First-principles data

Crystal; Symmetry; Theory; Result
tin selenohypodiphosphate; P21/c; r2SCAN+rVV10; "vibrational free energy at 50 K 29 meV per atom; vibrational free energy at 100 K 23 meV per atom; vibrational free energy at 200 K -2 meV per atom; vibrational free energy at 298 K -38 meV per atom; vibrational free energy at 600 K -190 meV per atom; vibrational free energy at 1000 K -451 meV per atom"
CdF4; C2/m; r2SCAN+rVV10; "valence-band density-of-states effective mass 9.1 mₑ; valence-band effective DOS at 300 K 6.9e+20 cm^-3; energy separation ΔE to the next valence band 0.01 eV"